DFT results

## ScCo2H [C2/m]
r2SCAN results
volume of the conventional unit cell (Z = 4): 176.0 Å³

## CsNdSe2O6 [No. 15]
r2SCAN results
volume of the unit cell: 720.0 Å³
number of atoms in the cell: 40

## PbSr3Te4 [No. 123]
r2SCAN results
cell volume V: 296.5 Å³
number of formula units Z: 1

## GdWBC [Pnma]
PBE+U results
volume of the conventional unit cell (Z = 4): 232.2 Å³